First-principles data

When Cu$_2$ScInO$_4$ (P2/m) (element: In) is calculated with r²SCAN, with a core hole, the mean E$_B$(In 3d5/2) with the core hole included is 444.12 eV and the range of In 3d5/2 core-level binding energies across sites is 0.00 eV.